Simulation summary

Formula & Symmetry & Theory & Result \\
\hline
TbUSe4 & C2/m & r2SCAN+rVV10 shifted to the HSE06 gap & refractive index at long wavelengths 2.72; electronic permittivity 7.42; refractive index at 589 nm 3.41; birefringence at long wavelengths 0.366; birefringence at 589 nm 0.772; onset of direct absorption at 1 per μm 1.85 eV \\
hexagonal KNaBeH$_{4}$ & P6$_{3}$, No. 173 & r2SCAN shifted to the HSE06 gap & refractive index at long wavelengths 1.58; electronic permittivity 2.50; refractive index at 589 nm 1.61; birefringence at long wavelengths 0.004; birefringence at 589 nm 0.005; Abbe number 29 \\
monoclinic Cs$_{2}$ThPu$_{3}$O$_{12}$ & C2/m, No. 12 & r2SCAN shifted to the HSE06 gap & refractive index at long wavelengths 2.11; electronic permittivity 4.46; refractive index at 589 nm 2.28; birefringence at long wavelengths 0.142; birefringence at 589 nm 0.290; onset of direct absorption at 1 per μm 2.37 eV \\
NaLi2MnH6 & R3 & r2SCAN shifted to the HSE06 gap & refractive index at long wavelengths 1.88; electronic permittivity 3.54; refractive index at 589 nm 1.97; birefringence at long wavelengths 0.082; birefringence at 589 nm 0.142; Abbe number 7.5 \\
orthorhombic CoGeTe & Pbca, No. 61 & r2SCAN shifted to the HSE06 gap & refractive index at long wavelengths 4.60; electronic permittivity 21.1; refractive index at 589 nm 5.16; birefringence at long wavelengths 0.314; birefringence at 589 nm 0.805; onset of direct absorption at 1 per μm 1.09 eV \\
monoclinic Rb$_{2}$MoCl$_{2}$F$_{4}$ & C2/m, No. 12 & r2SCAN+U shifted to the HSE06 gap & refractive index at long wavelengths 1.64; electronic permittivity 2.68; refractive index at 589 nm 1.66; birefringence at long wavelengths 0.105; birefringence at 589 nm 0.116; onset of direct absorption at 1 per μm 2.77 eV \\
rhombohedral MgRhF$_{6}$ & R$\bar{3}$, No. 148 & r2SCAN shifted to the HSE06 gap & refractive index at long wavelengths 1.72; electronic permittivity 2.96; refractive index at 589 nm 1.93; birefringence at long wavelengths 0.055; birefringence at 589 nm 0.204; onset of direct absorption at 1 per μm 2.32 eV \\
Li2MoO3(TeO3) & P21/c & r2SCAN shifted to the HSE06 gap & refractive index at long wavelengths 2.08; electronic permittivity 4.33; refractive index at 589 nm 2.15; birefringence at long wavelengths 0.187; birefringence at 589 nm 0.216; Abbe number 23 \\
HoVO4 & I41/amd & r2SCAN shifted to the HSE06 gap & refractive index at long wavelengths 2.04; electronic permittivity 4.14; refractive index at 589 nm 2.09; birefringence at long wavelengths 0.171; birefringence at 589 nm 0.186; Abbe number 29 \\
Sr4O3F2 & C2/m & r2SCAN shifted to the HSE06 gap & refractive index at long wavelengths 1.66; electronic permittivity 2.76; refractive index at 589 nm 1.69; birefringence at long wavelengths 0.012; birefringence at 589 nm 0.011; Abbe number 40 \\
tetragonal Cs$_{3}$VBr$_{7}$ & P4/mbm, No. 127 & r2SCAN+U+rVV10 shifted to the HSE06 gap & refractive index at long wavelengths 1.99; electronic permittivity 3.98; refractive index at 589 nm 2.24; birefringence at long wavelengths 0.016; birefringence at 589 nm 0.178; onset of direct absorption at 1 per μm 1.81 eV \\
monoclinic Fe$_{2}$P$_{2}$O$_{7}$ & P2$_{1}$/c, No. 14 & r2SCAN+U shifted to the HSE06 gap & refractive index at long wavelengths 1.73; electronic permittivity 2.99; refractive index at 589 nm 1.75; birefringence at long wavelengths 0.019; birefringence at 589 nm 0.021; Abbe number 56 \\